Formula; Symmetry; Theory; Result
In4GaAs4Sb; R3m; PBEsol; volume of the unit cell (hexagonal axes, 30 atoms) 847.8 Å³
zincblende aluminum monophosphide; -; PBEsol; "volume of the unit cell (Z = 4) 163.7 Å³; volume per atom 20.46 Å³"
La3Zn2Sn2; #71; HSE06; "volume of the unit cell 403.4 Å³; number of atoms in the cell 14"
Hf8Mo4CN3; #164; PBEsol; "volume of the unit cell 243.7 Å³; number of formula units Z 1; volume per atom 15.23 Å³"
Gd2Co2Si5Ge; #38; MACE-MPA-0 (machine-learned potential); "volume of the unit cell 326.4 Å³; number of formula units Z 2"
CaMg5Ge2O2; Imm2; SG4; volume of the unit cell (20 atoms) 316.3 Å³
HgZn3SeTe3; Pmm2; HSE06; "volume of the unit cell 231.0 Å³; number of formula units Z 1"
NaCu2; Fd-3m; PET-MAD-S 1.6 (machine-learned potential); "volume of the unit cell 364.4 Å³; number of atoms in the cell 24"